First-principles data

crystal  space group  case  theory  result
Ga2SeS  Pmn21, No. 31  2D sheet, 1L nanosheet  r2SCAN+D3(BJ)  energy of cleavage 0.26 J m⁻²
Ba2LaF8  Immm  -  r²SCAN  magnetization 0.069 T; spin polarisation at the Fermi level -100 %
Ca4FeO5  C2/m, No. 12  -  r2SCAN+U  magnetization M 0.00 μB per atom
Sc3RhO  Cmcm  -  r²SCAN  cell volume per atom 16.1 Å3/atom